Simulation summary

Ba2Cd(BO3)2 (space group C2/m, monoclinic) (at 300 K) was studied in r²SCAN, where its lattice thermal conductivity (a) equals 2.3 W/(m K), its lattice thermal conductivity (b) equals 2.6 W/(m K) and its lattice thermal conductivity (c) equals 2.0 W/(m K).

Within r²SCAN, CsLiBaF4 (space group Cmcm, orthorhombic) is found to have a mean Bader basin volume (Cs) of 30.1 Å³, a mean Bader basin volume (Li) of 3.1 Å³, a mean Bader basin volume (Ba) of 24.4 Å³ and a mean Bader basin volume (F) of 15.3 Å³.

Within TASK, Ga5P4As (space group R3m, rhombohedral) is found to have a hole mass (harmonic mean over directions) of 0.247 m_e.

Within r²SCAN, Ba3Mn3N5 (space group P-1, triclinic) is found to have an electrons per atom (filled shells, Ba 5p) of 5.9, a band centre from the valence band top (filled shells, Ba 5p) of -13.48 eV, an electrons per atom (filled shells, Mn 3d) of 5.3, a band centre from the valence band top (filled shells, Mn 3d) of -2.97 eV, an electrons per atom (filled shells, N 2p) of 4.3 and a band centre from the valence band top (filled shells, N 2p) of -3.78 eV.

Within r²SCAN, Cs2B6H6 (space group Fm-3m, cubic) is found to have an electrons per atom (filled shells, Cs 5p) of 6.0, a band centre from the valence band top (filled shells, Cs 5p) of -7.23 eV, an electrons per atom (filled shells, B 2p) of 2.6, a band centre from the valence band top (filled shells, B 2p) of -2.40 eV, an electrons per atom (filled shells, H 1s) of 1.0 and a band centre from the valence band top (filled shells, H 1s) of -3.78 eV.

SrPd2As2 (space group I4/mmm, tetragonal) was studied in r²SCAN, where its plasma energy (a) equals 4.4 eV and its plasma energy (c) equals 5.6 eV.

Within HSE06, Li14Mn2O9 (space group P-3, trigonal) (+1% biaxial strain in the (0001) plane) is found to have a strain normal to the (0001) plane of -0.756 %.

SrAu2(SO4)4 (space group C2/c, monoclinic) was studied in r²SCAN, where its elastic constant (C44) equals 15.8 GPa, its elastic constant (C55) equals 5.5 GPa, its elastic constant (C66) equals 20.3 GPa, its elastic constant (C15) equals 8.9 GPa, its elastic constant (C25) equals 5.6 GPa and its elastic constant (C35) equals 5.6 GPa.

Within MACE-MPA-0 (machine-learned potential), SrNi2P2 (space group I4/mmm) is found to have a bulk modulus of 53 GPa.

Within r²SCAN+rVV10 with HSE06 band edges, orthorhombic SrZrO3(001) with a rhombohedral Ga7Te10(01-12) overlayer is found to have a valence offset (film less substrate) of 2.88 eV and a conduction offset (film less substrate) of -0.93 eV.

Hf4TaGe3 (space group I4/mcm, tetragonal) was studied in r²SCAN, where its mean energy of a set of vacancies equals 2.12 eV.

interfacial Cl interstitial, NiGe(001) on Ge(001) (1.03×10¹⁴ per cm²) was studied in r²SCAN (remark: another sort of site lies lower; the Fermi level reaches a band edge; an idealized interface; this method failed its lab check), where its electron barrier equals 0.39 eV and its hole barrier equals -0.04 eV.